Within r2SCAN+rVV10, C2H4N8O6 (space group P-1) is found to have an E_hull of 665 meV per atom, an atomization energy per atom of 4.10 eV atom⁻¹ and a mass per unit volume of 1.91 g/cm³.
TiN(001) in contact with rock salt-type TaN(001) was studied in r2SCAN+rVV10, where its wetting angle equals 98 ° and its interfacial separation equals 2.18 Å.